Simulation summary

We ran r2SCAN+rVV10 on Fm-3m Ag(100) on Pnma SrRuO3(010) and found that its interface separation energy is 1.72 J/m^2, its closest atomic contact across the interface is 2.28 angstrom and its contact potential difference Φ(Ag) − Φ(SrRuO$_{3}$) is -0.43 eV. When the NbTe$_{4}$(110)/Ni$_{3}$C(10-14) interface is calculated with r2SCAN+rVV10, the interface separation energy is 2.42 J/m^2, the closest atomic contact across the interface is 2.56 angstrom and the contact potential difference Φ(NbTe$_{4}$) − Φ(Ni$_{3}$C) is -0.398 eV. We ran r2SCAN+rVV10 on Pb(001) on Al-ended Ti2AlN(0001) (211 MAX structure) and found that its work of interfacial separation per unit area is 1.30 J/m^2, its metal–substrate work of adhesion W$_{a}$ (not exceeding 2σ_metal) is 0.93 J/m^2, its contact angle (CA) is 0 deg and its equilibrium interfacial distance d$_{0}$ is 2.56 angstrom. When the ZrSi(111)/In$_{4}$Se$_{3}$(010) interface is calculated with r2SCAN+rVV10 (remark: this method failed a lab check: work of separation), the interface separation energy is 0.61 J/m^2. We ran r2SCAN+rVV10 on Bi(0001) on NaCl(110) (rock salt structure) (remark: this method failed a lab check: a work of adhesion's change between two substrates) and found that its work of interfacial separation per unit area is 0.26 J/m^2, its metal–substrate work of adhesion W$_{a}$ (not exceeding 2σ_metal) is 0.26 J/m^2 and its contact angle (CA) is 99 deg. When the V$_{8}$N(100)/YbPd(110) interface is calculated with r2SCAN+rVV10, the interface separation energy is 3.24 J/m^2, the closest atomic contact across the interface is 2.58 angstrom and the contact potential difference Φ(V$_{8}$N) − Φ(YbPd) is 1.67 eV. We ran r2SCAN+rVV10 on P-3m1 Ta2C(10-10) on P63/mmc V2AlC(10-10) and found that its interface separation energy is 3.66 J/m^2, its closest atomic contact across the interface is 1.93 angstrom and its contact potential difference Φ(Ta$_{2}$C) − Φ(V$_{2}$AlC) is 0.952 eV. When the Gd$_{3}$BiO$_{3}$(100)/NaCl(100) interface is calculated with r2SCAN+rVV10, the interface separation energy is 0.454 J/m^2, the closest atomic contact across the interface is 2.34 angstrom and the interfacial dipole is 1.11 eV.